Calculated properties

Within r2SCAN, Sc₅Ru₃ (P6₃/mcm, no. 193) is found to have a conventional cell volume of 301.1 Å³ and a number of atoms in the cell of 16.